TaRh₂Ga (I4/mmm, no. 139) | mBEEF | unit cell volume (8 atoms): 115.5 Å³ | volume per atom: 14.44 Å³
NaSr₂Cu₃As₃ (P6̄2m, no. 189) | r2SCAN+rVV10 | conventional cell volume (Z = 1): 194.8 Å³ | volume per atom: 21.64 Å³
Lu3Ge2Si2 (Immm) | r2SCAN | cell volume V (Z = 2): 275.1 Å³ | volume per atom: 19.65 Å³
SrH2SnO2BrCl (Cm) | MACE-MPA-0 (machine-learned potential) | conventional cell volume (16 atoms): 303.6 Å³ | volume per atom: 18.97 Å³
BaRhCl₆ (R3̄m, no. 166) | r2SCAN | volume of the conventional unit cell (hexagonal axes): 607.7 Å³ | number of atoms in the cell: 24 | volume per atom: 25.32 Å³
NiCu7 (Fm-3m) | r2SCAN | volume of the conventional unit cell: 361.9 Å³ | number of atoms in the cell: 32 | volume per atom: 11.31 Å³
Sr₂Zn₇In (P4̄m2, no. 115) | r2SCAN | unit-cell volume: 209.0 Å³ | number of formula units Z: 1
TaWC2 (P-6m2) | PBEsol | unit-cell volume (Z = 1): 49.45 Å³
Pb₃SnRu₂O₉ (P4/mmm, no. 123) | PBEsol | unit cell volume: 189.8 Å³ | number of atoms in the cell: 15
Ca₂NiWO₆ (P2₁/c, no. 14) | r2SCAN+U | unit cell volume (20 atoms): 229.8 Å³ | volume per atom: 11.49 Å³
Bi₂SeO₆ (Ccce, no. 68) | MACE-MPA-0 (machine-learned potential) | cell volume: 518.4 Å³ | number of formula units Z: 4
Y₂WO₆ (Ccce, no. 68) | PET-OMAD-S (machine-learned potential) | cell volume V: 454.4 Å³ | number of formula units Z: 4
SnRuGe (F4̄3m, no. 216) | MS0 | unit-cell volume (12 atoms): 226.8 Å³
PbZrO₃ (I4/m, no. 87) | PBEsol | volume of the unit cell (40 atoms): 677.0 Å³ | volume per atom: 16.92 Å³
TmZn (Pm3̄m, no. 221) | r2SCAN+D4 | volume of the conventional unit cell (Z = 1): 42.12 Å³
Hf₄ZrCu (P4/mmm, no. 123) | LDA | unit cell volume: 115.6 Å³ | number of formula units Z: 1